With hybrid DFT (HSE06), we obtain for orthorhombic GePtO₄ (Cmmm) a volume of the conventional unit cell (12 atoms) of 120.1 Å³.
Calculations on SrNiF6 (R-3m) with r2SCAN+U yield a volume of the conventional unit cell (hexagonal axes) of 289.7 Å³ and a number of atoms in the cell of 24.
With DFT (r2SCAN), we obtain for tetragonal Al₃PtCo₂ (P4/mmm) a volume of the conventional unit cell (6 atoms) of 73.90 Å³.
Calculations on CBrN (R3m) with r2SCAN+D3(BJ) yield a volume of the conventional unit cell (hexagonal axes, Z = 3) of 195.4 Å³.
Calculations on monoclinic NiY₆Te₅ (C2/m) with r2SCAN+rVV10 yield a volume of the conventional unit cell of 685.2 Å³ and a number of atoms in the cell of 24.
Calculations on AlB2-type niobium diboride (P6/mmm) with PET-MAD-S 1.6 (machine-learned potential) yield a volume of the conventional unit cell of 27.97 Å³ and a number of atoms in the cell of 3.
With PET-OMAD-S (machine-learned potential), we obtain for hexagonal Zn₄TaSc (P6₃mc) a volume of the conventional unit cell (12 atoms) of 181.3 Å³ and a volume per atom of 15.11 Å³.
Calculations on Al₂Ti₅C₃ MAX phase with DFT (r2SCAN) yield a volume of the conventional unit cell (hexagonal axes) of 394.5 Å³, a number of atoms in the cell of 30 and a volume per atom of 13.15 Å³.
Calculations on Ca(OCN)2 (Fdd2) with DFT (r2SCAN) yield a volume of the conventional unit cell (56 atoms) of 719.0 Å³.
With DFT (PBE), we obtain for Rh2O3(II)-type diindium trioxide a volume of the conventional unit cell (20 atoms) of 256.6 Å³.
Calculations on orthorhombic dibarium germanate (Ba₂GeO₄) (Ama2) with SevenNet-l3i5 (machine-learned potential) yield a volume of the conventional unit cell (Z = 4) of 523.6 Å³.
With DFT-LDA, we obtain for CsGaOSe (Pmm2) a volume of the conventional unit cell of 97.78 Å³, a number of formula units Z of 1 and a volume per atom of 24.45 Å³.
Calculations on tetragonal Ga₄NPAs₂ (I4̄2m) with DFT (r2SCAN) yield a volume of the conventional unit cell of 299.8 Å³ and a number of atoms in the cell of 16.
Calculations on 8H-SiC (P63mc) with MACE-MPA-0 (machine-learned potential) yield a volume of the conventional unit cell of 169.0 Å³ and a number of formula units Z of 8.
With MACE-MPA-0 (machine-learned potential), we obtain for NiGeAs (F-43m) a volume of the conventional unit cell (Z = 4) of 200.7 Å³.
With DFT (r2SCAN), we obtain for tetragonal MgScH₅ (P4/mmm) a volume of the conventional unit cell of 52.43 Å³, a number of atoms in the cell of 7 and a volume per atom of 7.490 Å³.
With DFT (PBE), we obtain for hexagonal WTaB₄ (P6̄m2) a volume of the conventional unit cell (12 atoms) of 114.3 Å³.
Calculations on monoclinic Al₇Ag₅ (Pm) with DFT (r2SCAN) yield a volume of the conventional unit cell of 197.0 Å³ and a number of formula units Z of 1.
With DFT (r2SCAN), we obtain for monoclinic MnLiAs (C2) a volume of the conventional unit cell (24 atoms) of 437.8 Å³ and a volume per atom of 18.24 Å³.
With DFT-LDA, we obtain for TiCrSi4C6 (Pmm2) (remark: doubtful) a volume of the conventional unit cell of 127.1 Å³ and a number of formula units Z of 1.
With DFT (PBE), we obtain for rhombohedral NbTaNa₂O₆ (R3) a volume of the conventional unit cell (hexagonal axes) of 368.3 Å³, a number of atoms in the cell of 30 and a volume per atom of 12.28 Å³.
Calculations on ScMnSi (Pnma) with DFT (r2SCAN) yield a volume of the conventional unit cell (12 atoms) of 198.4 Å³.
With DFT (r2SCAN), we obtain for La3Sc2P4As (Immm) a volume of the conventional unit cell of 496.1 Å³ and a number of formula units Z of 2.
With DFT (r2SCAN), we obtain for trigonal CuAg (P3m1) a volume of the conventional unit cell (4 atoms) of 58.45 Å³.
Calculations on NaLaHfTiO6 (F-43m) with LAK yield a volume of the conventional unit cell of 512.7 Å³ and a number of formula units Z of 4.
Calculations on tetragonal In₂GeS (I4̄2d) with optB88-vdW yield a volume of the conventional unit cell of 469.0 Å³, a number of atoms in the cell of 16 and a volume per atom of 29.31 Å³.
With DFT-LDA, we obtain for tetragonal HgCd₃S₃Se (P4/mmm) a volume of the conventional unit cell of 158.6 Å³ and a number of formula units Z of 1.
Calculations on triclinic MnSrSiO₅ (P1̄) with DFT (r2SCAN) yield a volume of the conventional unit cell (Z = 2) of 181.3 Å³.
With r2SCAN+rVV10, we obtain for orthorhombic In₃Lu₂P₅ (Cmc2₁) a volume of the conventional unit cell (Z = 4) of 1072 Å³.
Calculations on orthorhombic Al₂Ga₃P₃Sb₂ (Imm2) with SevenNet-0+D3(BJ) (machine-learned potential) yield a volume of the conventional unit cell of 461.0 Å³ and a number of formula units Z of 2.
Calculations on rhombohedral Co₃MnLu₂ (R3̄m) with DFT (r2SCAN) yield a volume of the conventional unit cell (hexagonal axes) of 277.9 Å³ and a number of formula units Z of 3.
Calculations on Sr4CaO5 (I4/m) with DFT (PBEsol) yield a volume of the conventional unit cell of 323.2 Å³ and a number of formula units Z of 2.